1. TbHICl (R3m): r²SCAN+rVV10 volume 23.1 Å³ per atom